1. La2FeIr4Sn3 (space group P-4m2): PBEsol unit cell volume (Z = 1) 205.3 Å³, volume per atom 20.53 Å³
2. MnAu6Ag2 (space group C2/m): PBEsol unit cell volume (18 atoms) 298.9 Å³
3. MgAl₂Si₁₀O₂₄ (space group P1): PBEsol unit cell volume (37 atoms) 694.9 Å³
4. gallium monophosphide: r2SCAN unit cell volume 164.5 Å³, number of atoms in the cell 8
5. CaSi₂C₂ (space group R-3m): HSE06 unit cell volume (hexagonal axes, 15 atoms) 188.8 Å³
6. CuInBr₄ (space group P3m1): LDA unit cell volume 143.0 Å³, number of formula units Z 1, volume per atom 23.84 Å³
7. CdAsP (space group P4₁22): r2SCAN+rVV10 unit cell volume (Z = 4) 280.4 Å³
8. Sn4B2TeSe (space group P-6m2): HSE06 unit cell volume (8 atoms) 163.6 Å³
9. BaPtGa₃ (space group Cmcm): r2SCAN unit cell volume 433.2 Å³, number of formula units Z 4
10. Cs₂PtSTe (space group Imm2): PET-OMat-S+D3(BJ) (machine-learned potential) unit cell volume 330.1 Å³, number of atoms in the cell 10
11. CrAu₂ (space group I4/mmm): LDA unit cell volume 93.99 Å³, number of formula units Z 2
12. MgZn₂Se₃ (space group Cc): r2SCAN+rVV10 unit cell volume 566.4 Å³, number of atoms in the cell 24, volume per atom 23.60 Å³